First-principles data

With GFN1-xTB (tight binding), we obtain for ordered AlAs0.25P0.75 (P-43m) a Hill-averaged shear modulus GH of 35.77 GPa, an E_VRH of 91.62 GPa, a highest phonon frequency at q = 0 for the cell used in the calculation of 379.9 cm^-1, a mixing energy relative to AlAs and AlP in the F-43m structure of -21.69 meV/atom, a Poisson's ratio (Hill) of 0.281 and an empirical Vickers hardness estimate of 5.401 GPa.
With r2SCAN, we obtain for CrPdS2 (R-3m) a density ρ of 5.28 g cm⁻³, an energy relative to competing phases of 132 meV/atom, an atomisation energy per atom of 4.02 eV atom⁻¹ and a DOS at EF of 0.48 per eV per atom.